Computed values

lithium indate (LiInO2) (P-6m2, No. 187) | MACE-MPA-0 (machine-learned potential) | cell volume (Z = 1): 51.39 Å³
Sr2Zn3O5 (Immm, No. 71) | MACE-MPA-0 (machine-learned potential) | cell volume V: 267.6 Å³ | number of atoms in the cell: 20
Hg4SSeTe2 (P3m1, No. 156) | HSE06 hybrid DFT | cell volume V: 251.7 Å³ | number of formula units Z: 1
Pb4TeS3 (Pm-3m, No. 221) | SevenNet-l3i5 (machine-learned potential) | volume of the conventional unit cell: 233.8 Å³ | number of atoms in the cell: 8
In5HfN6 (C2/m, No. 12) | r2SCAN meta-GGA | unit cell volume: 311.0 Å³ | number of formula units Z: 2
Ti2TaAl (P4/mmm, No. 123) | r2SCAN meta-GGA | unit-cell volume (4 atoms): 67.67 Å³
NiFe (Pm-3m) | DFT (PBE) | volume of the unit cell (Z = 1): 23.20 Å³
C26H8Br2F14N2O4 (P-1, No. 2) | DFT-LDA | cell volume V (56 atoms): 587.8 Å³
Cd3Zn (P6_3/mmc, No. 194) | r2SCAN meta-GGA | unit cell volume: 162.2 Å³ | number of atoms in the cell: 8
face-centered cubic lanthanum metal | DFT-LDA | cell volume (4 atoms): 130.4 Å³
Mg2TaO3 (P-3m1, No. 164) | r2SCAN meta-GGA | cell volume (Z = 1): 58.20 Å³ | volume per atom: 9.699 Å³
Sc2Ru4SnTe (P4/mmm) | r2SCAN meta-GGA | volume of the conventional unit cell: 128.2 Å³ | number of atoms in the cell: 8
LiRhSSe (R3m, No. 160) | WC | unit cell volume (hexagonal axes): 211.6 Å³ | number of atoms in the cell: 12
RuCoSi2 (P2_1, No. 4) | DFT (PBE) | volume of the conventional unit cell: 98.66 Å³ | number of atoms in the cell: 8 | volume per atom: 12.33 Å³
CaTh3N4 (Pm-3m) | r2SCAN meta-GGA | cell volume (Z = 1): 134.5 Å³
cobalt(II) metaphosphate (CoP2O6) (C2/c, No. 15) | DFT (PBE) | cell volume V: 425.0 Å³ | number of formula units Z: 4
NbSiC2 (P3m1, No. 156) | DFT (PBEsol) | unit cell volume (Z = 2): 96.77 Å³
Zr8C7N (Fm-3m, No. 225) | DFT (PBE) | unit cell volume: 829.3 Å³ | number of atoms in the cell: 64
SnGeTe3 (P-31m, No. 162) | BEEF-vdW | conventional cell volume: 342.4 Å³ | number of atoms in the cell: 10
Mn3Ge (Fm-3m, No. 225) | MACE-MPA-0 (machine-learned potential) | volume of the conventional unit cell (Z = 4): 192.2 Å³
C15H14BrNO (P1, No. 1) | r2SCAN+rVV10 | conventional cell volume (64 atoms): 623.4 Å³
TaPt8 (I4/mmm, No. 139) | EAM (force field) | unit cell volume (Z = 2): 276.5 Å³ | volume per atom: 15.36 Å³
BiSbSeTe2 (P2_1/m, No. 11) | PBE+D3 | cell volume V: 317.1 Å³ | number of atoms in the cell: 10
MgHfZr2N4 (I4/mmm, No. 139) | r2SCAN meta-GGA | unit cell volume (Z = 2): 185.0 Å³ | volume per atom: 11.56 Å³
L10-ordered MnGa | r2SCAN meta-GGA | unit cell volume: 28.32 Å³ | number of atoms in the cell: 2
BaZnOTe (Cmcm) | HSE06 hybrid DFT | cell volume (16 atoms): 379.0 Å³
B2 barium monotelluride | PBE0 | cell volume V (2 atoms): 75.29 Å³ | volume per atom: 37.64 Å³
Ba4Mg4PbGe3 (I4mm, No. 107) | DFT (PBEsol) | volume of the conventional unit cell (Z = 2): 699.8 Å³
ZrHf3O8 (C222, No. 21) | DFT (PBE) | unit-cell volume: 342.1 Å³ | number of formula units Z: 2
cubic zirconium(IV) oxide (Fm-3m, No. 225) | vdW-DF2 | unit cell volume (12 atoms): 140.6 Å³
Mo3SeF24 (Fm-3m, No. 225) | r2SCAN+D3 | volume of the unit cell (112 atoms): 1999 Å³
lithium azide (LiN3) | HSE06 hybrid DFT | unit cell volume: 88.16 Å³ | number of formula units Z: 2